Computed values

Ba3S6Sc2 (space group #139) (calculated at 300 K) was studied in r2SCAN+rVV10, where its 50% quantile of the κ_L-weighted phonon frequency distribution equals 81 1/cm and its 90% quantile of the κ_L-weighted phonon frequency distribution equals 281 1/cm.